TlDy₆S₄ (C2/m, monoclinic); r2SCAN; unit cell volume (22 atoms): 526.0 Å³; volume per atom: 23.91 Å³
ZrNb₃ (P2/m, monoclinic); PBEsol; volume of the conventional unit cell: 73.81 Å³; number of formula units Z: 1
LiHf2N3 (C2/m); r2SCAN; unit cell volume (Z = 4): 272.2 Å³
KNa2As (Fm-3m); SCAN; unit cell volume: 391.9 Å³; number of atoms in the cell: 16; volume per atom: 24.49 Å³
SnZnO₂ (Imma, orthorhombic); rev-vdW-DF2; conventional cell volume: 276.2 Å³; number of atoms in the cell: 16
CsVOF3 (P4mm); r2SCAN+rVV10; volume of the conventional unit cell (6 atoms): 98.28 Å³; volume per atom: 16.38 Å³
BiSb3S4O4 (Amm2); MACE-MPA-0 (machine-learned potential); unit cell volume (24 atoms): 430.5 Å³
MoIrGe2 (P21); MACE-MPA-0 (machine-learned potential); unit cell volume (Z = 2): 121.2 Å³
RbCoF₃ (Pm3̄m, cubic); HSE06; unit cell volume: 71.20 Å³; number of atoms in the cell: 5
Li2WOF5 (Cm); PET-OMat-S (machine-learned potential); cell volume V (18 atoms): 202.8 Å³
GdMn₂PN (Cmcm, orthorhombic); r2SCAN; volume of the unit cell (20 atoms): 282.4 Å³
3R beta-CuCNS; PBEsol; volume of the conventional unit cell (hexagonal axes): 199.7 Å³; number of atoms in the cell: 12